Simulation summary

Q: What does r2SCAN+rVV10 give for Ba5 N5 W1 [No. 12]?
A: The ΔE_hull is 3 meV atom⁻¹, the cohesive energy is 4.99 eV/atom, the density ρ is 5.48 g cm⁻³ and the heat of formation with spin-orbit effects included is -1.029 eV/atom.

Task: estimate the r²SCAN result for As1 Ca1 F7 [No. 2].
Answer: elastic modulus c11 96.0 GPa, elastic modulus c12 21.8 GPa, elastic modulus c13 17.9 GPa, elastic modulus c22 80.6 GPa, elastic modulus c23 46.2 GPa and elastic modulus c33 69.7 GPa